Calculated properties

- PbSiO<sub>3</sub> [Pm-3m, #221], (001) in-plane biaxial strain of -4.5%, no out-of-plane cell relaxation: PBEsol (remark: doubtful) birefringence (n<sub>e</sub> − n<sub>o</sub>) -0.035 [experimental value: unstrained PbSiO3 (alamosite, P2/c): size of the birefringence = 0.021 (single crystal, at 589 nm)]